{"compound": "Mg2In3Ga2", "space_group": "P-1, #2", "method": "DFT (r2SCAN)", "plasma frequency [eV]": 5.88, "vF,rms [×10⁵ m/s]": 9.75, "electrical resistivity times electron MFP [×10⁻¹⁶ Ω m²]": 14.9, "lowest free-carrier plasma energy [eV]": 4.73, "largest principal plasma frequency [eV]": 6.43, "resistivity–mean free path product along the best axis [×10⁻¹⁶ Ω m²]": 13.1}
{"compound": "Ba4Pd", "space_group": "I4/mmm, #139", "method": "r²SCAN+rVV10", "plasma frequency [eV]": 1.99, "vF,rms [×10⁵ m/s]": 3.69, "electrical resistivity times electron MFP [×10⁻¹⁶ Ω m²]": 48.1, "lowest free-carrier plasma energy [eV]": 1.79, "largest principal plasma frequency [eV]": 2.34, "resistivity–mean free path product along the best axis [×10⁻¹⁶ Ω m²]": 34.2}
{"compound": "Sc2Ni6P5", "space_group": "I4/mmm, #139", "method": "DFT (r2SCAN)", "plasma frequency [eV]": 4.00, "vF,rms [×10⁵ m/s]": 4.20, "electrical resistivity times electron MFP [×10⁻¹⁶ Ω m²]": 13.4, "lowest free-carrier plasma energy [eV]": 3.47, "largest principal plasma frequency [eV]": 4.23, "resistivity–mean free path product along the best axis [×10⁻¹⁶ Ω m²]": 11.7}
{"compound": "Hf3Pd4Ge2Si2", "space_group": "Immm, #71", "method": "DFT (r2SCAN)", "plasma frequency [eV]": 1.76, "vF,rms [×10⁵ m/s]": 3.15, "electrical resistivity times electron MFP [×10⁻¹⁶ Ω m²]": 66.1, "lowest free-carrier plasma energy [eV]": 1.07, "largest principal plasma frequency [eV]": 2.24, "resistivity–mean free path product along the best axis [×10⁻¹⁶ Ω m²]": 45.1}
{"compound": "Sc4Ti2Ge3N3", "space_group": "C2/c, #15", "method": "DFT (r2SCAN)", "plasma frequency [eV]": 2.33, "vF,rms [×10⁵ m/s]": 3.12, "electrical resistivity times electron MFP [×10⁻¹⁶ Ω m²]": 30.8, "lowest free-carrier plasma energy [eV]": 1.72, "largest principal plasma frequency [eV]": 2.70, "resistivity–mean free path product along the best axis [×10⁻¹⁶ Ω m²]": 24.9}
{"compound": "La8Co4Au", "space_group": "C2/m, #12", "method": "DFT (r2SCAN)", "plasma frequency [eV]": 2.14, "vF,rms [×10⁵ m/s]": 2.63, "electrical resistivity times electron MFP [×10⁻¹⁶ Ω m²]": 30.0, "lowest free-carrier plasma energy [eV]": 1.85, "largest principal plasma frequency [eV]": 2.61, "resistivity–mean free path product along the best axis [×10⁻¹⁶ Ω m²]": 20.6}
{"compound": "In2TeCl", "space_group": "Pmmn, #59", "method": "r²SCAN+rVV10", "plasma frequency [eV]": 3.34, "vF,rms [×10⁵ m/s]": 7.45, "electrical resistivity times electron MFP [×10⁻¹⁶ Ω m²]": 35.1, "lowest free-carrier plasma energy [eV]": 1.56, "largest principal plasma frequency [eV]": 5.26, "resistivity–mean free path product along the best axis [×10⁻¹⁶ Ω m²]": 15.3}
{"compound": "Pd7SbTe2", "space_group": "I4/mmm, #139", "method": "DFT (r2SCAN)", "plasma frequency [eV]": 4.75, "vF,rms [×10⁵ m/s]": 5.74, "electrical resistivity times electron MFP [×10⁻¹⁶ Ω m²]": 12.9, "lowest free-carrier plasma energy [eV]": 3.45, "largest principal plasma frequency [eV]": 5.27, "resistivity–mean free path product along the best axis [×10⁻¹⁶ Ω m²]": 10.5}